formula; space group; case; functional; remark; result
CoMn2O6; C2/m; -; r2SCAN with spin–orbit coupling; -; "MAE density 0.29 MJ/m³; magnetic anisotropy energy (MAE) 0.056 meV per magnetic atom; μ₀H_a 0.83 T; hardness parameter κ 0.69; theoretical (BH)_max 154 kJ/m³; spin magnetisation 0.88 T"
Al5Pd2Zr; I4/mmm, No. 139; -; r²SCAN; -; incompressibility 130 GPa
InScS2; R-3m, No. 166; -; r2SCAN+rVV10; -; magnetic moment per atom 0.00 Bohr magnetons per atom
BiSb3O8; C2, No. 5; -; HSE06+BSE; -; "E_B of the lowest-lying direct exciton 0.419 eV; refractive index at 589 nm including excitonic effects 2.308"
CaBa2Se3; P-3m1, No. 164; temperature: 600 K; r2SCAN+rVV10; -; "lattice contribution to the thermal conductivity along a within one grain of size 100 nm 1.6 W m⁻¹ K⁻¹; lattice thermal conductivity along the b axis within a single 100 nm grain 1.6 W m⁻¹ K⁻¹; lattice thermal conductivity along the c axis within a single 100 nm grain 1.4 W m⁻¹ K⁻¹"
R-3m NaErS2(10-14) on Fd-3m Si(110), fit 2; -; -; r2SCAN+rVV10; -; "work of separation per unit area 0.781 J/m^2; shortest nearest-neighbour distance across the interface 2.29 angstrom; interface dipole -1.71 eV"
Cu2CdSiSe4; Pmn21; -; r2SCAN with spin–orbit coupling; -; "SOC-induced valence-band spin splitting 0.00 meV; magnitude of the conduction-band spin splitting 0.00 meV; conduction-band spin-splitting coefficient α 0.08 eV Å"
WHgO4; C2/c, No. 15; -; r²SCAN; -; heat capacity per unit mass at constant volume and 298 K 0.254 J/(g K)
Pbcn V2C(010) on F-43m GaN(110); -; -; r2SCAN+rVV10; this method failed a lab check: work of separation; work of separation per unit area 3.35 J/m^2
SrO; P6_3/mmc, No. 194; temperature: 600 K; r²SCAN; -; "percentage ratio of third-order to harmonic forces under classical thermal sampling 22; % of heat-carrying phonon scattering from 4ph processes 15; percentage contribution of tunneling to thermal conductivity 17"
ThBa6O8; Fm-3m, No. 225; -; r2SCAN shifted to the HSE06 gap; -; "optical absorption edge at 10 μm⁻¹ (direct transitions only) 4.84 eV; absorption coefficient at 589 nm from direct transitions 0.00 per μm; ideal PCE at 0.5 μm absorber thickness (direct transitions only) 0.0 %"
ScCoPtAl; F-43m; -; r²SCAN; -; largest sphere-integrated spin magnetisation 1.53 μB
ZnCuP2O7; P2_1/c, No. 14; -; r²SCAN; -; "m* of holes at 19° from the normal to (100) 7.9 m0; hole effective mass at 19° from the c axis 17 m0; hole effective mass along b 30 m0"
amorphous Ga0.65Al0.29Sn0.06O1.53; -; -; r2SCAN+rVV10; a learned potential made the glass; "minimum thermal conductivity κ_min at 300 K from the Cahill model 1.1 W m⁻¹ K⁻¹; κ_min (Cahill-Pohl, high-T limit) 1.3 W m⁻¹ K⁻¹; longitudinal sound velocity 5.94 km/s; shear sound velocity 3.07 km/s"
ordered Hg0.5Cd0.5Te; Cm, No. 8; temperature: 300 K; r2SCAN+rVV10; -; "percentage ratio of third-order to harmonic forces under classical thermal sampling 26; % of heat-carrying phonon scattering from 4ph processes 40; percentage contribution of tunneling to thermal conductivity 15"
wurtzite BeSe; -; selenium vacancy (V_Se); DD-RSH-CAM; further charges may be stable; "(+2/+1) double donor level above the valence band 2.10 eV; (+2/+1) double donor level below the conduction band 2.47 eV; (+1/0) donor level above the valence band 2.17 eV; (+1/0) donor level below the conduction band 2.41 eV; (0/−2) transition level above the valence band 3.68 eV; (0/−2) transition level below the conduction band 0.90 eV"